Crystal & Space group & Functional & Result \\
\hline
MgZr2N & Cmcm & r2SCAN+rVV10 & magnetic moment per formula unit 0.00 μB \\
CoPtNi2Al4 & P4mm & GGA-PBEsol & net magnetic moment 0.38 μB/formula unit \\